When FeSe (P6$_3$/mmc, No. 194) (spin-paired calculation) is calculated with MS2 (remark: doubtful: it includes the strain energy of another functional's geometry), the E − E$_{FM}$ (reference started ferromagnetic) is -24.41 meV per Fe atom.